{"compound": "Na2CdPaSe4", "space_group": "P2/m, no. 10", "method": "DFT-HSE06", "calculated minimum direct energy gap [eV]": 2.10}
{"compound": "KIn2NpI6", "space_group": "R3, no. 146", "method": "r2SCAN+rVV10", "effective density of states in the valence band at room temperature [per cm³]": 2e+19, "separation of the two highest valence bands in the VBM spin channel [eV]": 0.03, "separation of the valence-band edges of the two spin channels [eV]": 0.23}
{"compound": "K2AuAgTe2", "space_group": "C2/m, no. 12", "method": "PET-OMat-S (machine-learned potential)", "bulk modulus K [GPa]": 12}
{"compound": "B1 zinc oxide", "system": "free carriers (electrons)", "method": "r2SCAN + SOC", "Seebeck coefficient S at T = 900 K and doping concentration 1e+18 cm⁻³ [μV K⁻¹]": -442, "Seebeck coefficient S at T = 900 K and doping concentration 1e+19 cm⁻³ [μV K⁻¹]": -249, "Seebeck coefficient S at T = 900 K and doping concentration 1e+20 cm⁻³ [μV K⁻¹]": -92}